C₁₄H₁₈Br₂I₂N₂ in P1̄
functional: r2SCAN+D4
theoretical band gap: 2.76 eV

Ir₄PtAl₅ in P4/mmm
functional: DFT-PBEsol
theoretical band gap: 0.00 eV

SbAlO₃ in R3m
functional: vdW-DF3-opt1
theoretical band gap: 2.90 eV

HfNbO₄ in P4̄2₁m
functional: DFT-r2SCAN
theoretical band gap: 0.00 eV

AgAsOF4 in P21/c
functional: DFT-HSE06
theoretical band gap: 3.66 eV

(100) SrTeF₆ surface in C2/m, 8.9-Å-thick slab
functional: DFT-PBEsol
theoretical band gap: 4.83 eV

lanthanum indium oxide (LaInO₃) in P6₃/mmc
functional: B1WC
theoretical band gap: 3.51 eV

YbPuRu₂ in R3̄m
functional: DFT-r2SCAN
theoretical band gap: 0.00 eV

LiWSbO₆ in Pbcn
functional: DFT-HSE06
theoretical band gap: 4.23 eV

AuInSnSe3 in Cmcm
functional: DFT-HSE06
theoretical band gap: 0.68 eV

Ti₁₆Ru₁₅Sb in R3m
functional: DFT-r2SCAN
theoretical band gap: 0.00 eV

Sc₂CuSe in Cmcm
functional: DFT-HSE06
theoretical band gap: 0.00 eV